We ran B3LYP on USi<sub>3</sub> (Pm-3m, No. 221) (remark: in its own antiferromagnetic order) and found that its net moment is 0.00 μB per atom.
When IrGe<sub>2</sub> (C2/m, No. 12) is calculated with r2SCAN, the bulk modulus is 162 GPa.